First-principles data

Q: What does PET-OMAD-S (machine-learned potential) give for SrPd2Si2 in I4/mmm?
A: The cell volume is 180.6 Å³ and the number of atoms in the cell is 10.

Task: estimate the DFT (PBEsol) result for Lu2Ge2O7 in C2/m, #12.
Answer: cell volume 298.5 Å³, number of formula units Z 2 and volume per atom 13.57 Å³

Task: estimate the HSE06 hybrid DFT result for Zr3Ti3MnCo2Pd3 in Cmm2, #35.
Answer: cell volume (Z = 2) 371.6 Å³ and volume per atom 15.48 Å³

Task: estimate the r2SCAN meta-GGA result for Y2Pt3CuAl4 in P-4m2, #115.
Answer: cell volume 180.9 Å³ and number of formula units Z 1

Q: What does SevenNet-l3i5 (machine-learned potential) give for MoCo2NiAl2 in I4mm, #107?
A: The cell volume (Z = 4) is 297.0 Å³.

Q: What does r2SCAN meta-GGA give for Ni4PdAlAs in P4/mmm, #123?
A: The cell volume is 87.78 Å³ and the number of formula units Z is 1.

Task: estimate the DFT (PBEsol) result for Ba3SrSn4O12 in Pmm2, #25.
Answer: cell volume 279.2 Å³ and number of formula units Z 1

Task: estimate the PBE+D3 result for RbH2PO4 in I-42d, #122.
Answer: cell volume (32 atoms) 418.6 Å³

Q: What does PET-OMat-S (machine-learned potential) give for PbCd2HgSe4 in C2?
A: The cell volume is 522.5 Å³, the number of atoms in the cell is 16 and the volume per atom is 32.66 Å³.

Q: What does r2SCAN meta-GGA give for Ag2O in Cmcm, #63?
A: The cell volume (Z = 4) is 188.9 Å³ and the volume per atom is 15.74 Å³.

Q: What does vdW-DF-cx give for K2ZnCl2Br2 in I4/mmm, #139?
A: The cell volume is 397.6 Å³, the number of formula units Z is 2 and the volume per atom is 28.40 Å³.

Q: What does r2SCAN meta-GGA give for KMoO3F in P21/m, #11?
A: The cell volume (12 atoms) is 190.6 Å³.

Q: What does PET-OMAD-S (machine-learned potential) give for KCuTe in P4/nmm?
A: The cell volume is 157.1 Å³ and the number of formula units Z is 2.

Q: What does PET-OMAD-S (machine-learned potential) give for CdHgZn2S4 in I-4, #82?
A: The cell volume is 350.1 Å³ and the number of atoms in the cell is 16.

Q: What does DFT (PBEsol) give for Ti7NbMo2Ni2 in I4mm, #107?
A: The cell volume is 360.2 Å³ and the number of formula units Z is 2.

Task: estimate the WC result for ZnCdSe2 in P4/mmm, #123.
Answer: cell volume 83.74 Å³ and number of formula units Z 1

Task: estimate the r2SCAN meta-GGA result for Cu2HgF8 in P4/mcc.
Answer: cell volume (Z = 2) 297.2 Å³

Task: estimate the PET-OMat-S (machine-learned potential) result for Ca2SiSe4 in Cmmm, #65.
Answer: cell volume 388.6 Å³, number of atoms in the cell 14 and volume per atom 27.76 Å³

Q: What does r2SCAN meta-GGA give for Ba2Zn3Ga5 in Ibam?
A: The cell volume (Z = 4) is 879.6 Å³.

Task: estimate the HSE06 hybrid DFT result for KBiSSe in Cm, #8.
Answer: cell volume 928.8 Å³, number of formula units Z 8 and volume per atom 29.03 Å³

Task: estimate the PET-OMAD-S (machine-learned potential) result for cubic SiAs2.
Answer: cell volume 219.2 Å³ and number of formula units Z 4

Task: estimate the DFT-LDA result for TiVSi4 in Amm2, #38.
Answer: cell volume 155.8 Å³ and number of formula units Z 2

Q: What does r2SCAN meta-GGA give for LaAg2BiO2Se2 in P4mm, #99?
A: The cell volume (8 atoms) is 156.9 Å³.

Task: estimate the SevenNet-0 (machine-learned potential) result for HfTiO4 in Cmmm, #65.
Answer: cell volume 140.6 Å³, number of atoms in the cell 12 and volume per atom 11.72 Å³

Task: estimate the PET-OMat-S (machine-learned potential) result for YScAu4 in C2/m, #12.
Answer: cell volume 239.7 Å³ and number of atoms in the cell 12

Q: What does HSE06 hybrid DFT give for SrAg2Te2 in P-3m1, #164?
A: The cell volume is 148.0 Å³ and the number of formula units Z is 1.

Q: What does r2SCAN meta-GGA give for La3Ru7 in P321, #150?
A: The cell volume is 1597 Å³ and the number of atoms in the cell is 80.

Task: estimate the r2SCAN meta-GGA result for Ir2Cu3 in R-3m, #166.
Answer: cell volume (hexagonal axes, 15 atoms) 192.9 Å³

Q: What does HSEsol give for Rb2HgSnTe4 in I-42m, #121?
A: The cell volume is 568.0 Å³ and the number of atoms in the cell is 16.

Q: What does DFT-LDA give for In2GaBSb4 in Pm, #6?
A: The cell volume is 223.6 Å³ and the number of atoms in the cell is 8.

Task: estimate the r2SCAN meta-GGA result for Sr3Sn2N2 in P21/m.
Answer: cell volume (Z = 2) 351.4 Å³

Q: What does DFT (PBE) give for NbTaMo2 in Cmmm, #65?
A: The cell volume is 135.2 Å³ and the number of atoms in the cell is 8.